Computed values

r2SCAN+rVV10 run on rhombohedral InZrS2 [No. 166] finished: interband contribution to ε_2 at 3 eV = 6.8, interband contribution to ε_2 at 5 eV = 4.9
r2SCAN run on Y2IrAgC [P4/mmm] finished: interband contribution to ε_2 at 3 eV = 12, interband contribution to ε_2 at 5 eV = 6.0
r2SCAN run on V2RhAl2 [I4/mmm] finished: interband contribution to ε_2 at 0.5 eV = 39, interband contribution to ε_2 at 0.75 eV = 32, interband contribution to ε_2 at 1 eV = 22, interband contribution to ε_2 at 1.25 eV = 18, interband contribution to ε_2 at 1.5 eV = 17, interband contribution to ε_2 at 2 eV = 19
r2SCAN run on tetragonal PaTcPO [No. 129] finished: interband contribution to ε_2 at 0.5 eV = 25, interband contribution to ε_2 at 0.75 eV = 35, interband contribution to ε_2 at 1 eV = 33, interband contribution to ε_2 at 1.25 eV = 31, interband contribution to ε_2 at 1.5 eV = 25, interband contribution to ε_2 at 2 eV = 17
r2SCAN run on tetragonal La2Ir4InSi3 [No. 115] finished: interband contribution to ε_2 at 0.5 eV = 35, interband contribution to ε_2 at 0.75 eV = 35, interband contribution to ε_2 at 1 eV = 34, interband contribution to ε_2 at 1.25 eV = 27, interband contribution to ε_2 at 1.5 eV = 22, interband contribution to ε_2 at 2 eV = 16
r2SCAN run on orthorhombic CaZnGa [No. 62] finished: interband contribution to ε_2 at 3 eV = 10, interband contribution to ε_2 at 5 eV = 5.1
r2SCAN run on cubic MgPtZn4 [No. 216] finished: interband contribution to ε_2 at 0.5 eV = 0.00, interband contribution to ε_2 at 0.75 eV = 0.50, interband contribution to ε_2 at 1 eV = 5.6, interband contribution to ε_2 at 1.25 eV = 15, interband contribution to ε_2 at 1.5 eV = 29, interband contribution to ε_2 at 2 eV = 31
r2SCAN run on trigonal V4Ga2CN [No. 164] finished: interband contribution to ε_2 at 3 eV = 19, interband contribution to ε_2 at 5 eV = 15